Calculated properties

According to r2SCAN+rVV10 shifted to the HSE06 gap, rhombohedral Ca₂AsI (space group #166) has an ordinary refractive index at 589 nm of 2.65 and an index of refraction along c at a wavelength of 589 nm of 2.59.
At the r2SCAN shifted to the HSE06 gap level, orthorhombic zinc diselenite (space group #60) shows an a-axis refractive index at 589 nm of 2.03, a b-axis refractive index at 589 nm of 2.07 and an index of refraction along c at a wavelength of 589 nm of 1.99.